crystal  space group  theory  remark  ΔE_mix vs. Pm-3m YbIn and Pm-3m GdIn [meV/atom]
Yb2GdIn3  P-3m1  PBEsol+SOC  doubtful: the cell and its end members may not have kept one structure  2.731